First-principles data

Na3ErCl6 (space group C2/m) / DFT (r2SCAN) / formation enthalpy: -2.32 eV atom⁻¹